Calculated properties

LaAg2 [Imma] by DFT (PBE) -> total magnetic moment per formula unit 0.00 μB
Li5MnN4 [Pmmn] by DFT (PBE) -> total magnetic moment per formula unit 0.00 μB
Co2Cu2Pt [#160] by DFT (PBE) (remark: another spin order may be lower) -> total magnetic moment per formula unit 3.50 μB
H6La2Th [#139] by r2SCAN meta-GGA -> total magnetic moment per formula unit 0.00 μB
NiPt [#187] by DFT-LDA -> total magnetic moment per formula unit 1.03 μB
MgP2 [Pna21] by r2SCAN meta-GGA -> total magnetic moment per formula unit 0.00 μB
sulvanite-type Cu3S4Ta [#215] by r2SCAN+rVV10 -> total magnetic moment per formula unit 0.00 μB
Pt4Se3Te [#160] by vdW-DF3-opt2 -> total magnetic moment per formula unit 0.00 μB